Computed values

Calculations on BaAu3Si in P4/nmm with PBEsol, harmonic yield a lowest non-acoustic phonon frequency at Γ using the PBEsol functional (negative values denote imaginary modes) of 13 cm⁻¹, a PBEsol maximum zone-center phonon frequency without the nonanalytic term of 317 cm⁻¹, a PBEsol-calculated frequency of the lowest-lying cell-doubling phonon (negative for an unstable mode) of -22 cm⁻¹, a most negative imaginary-mode wavenumber calculated with the PBEsol functional (0 if none) of -22 cm⁻¹ and a PBEsol highest phonon frequency ω_max of 321 cm⁻¹.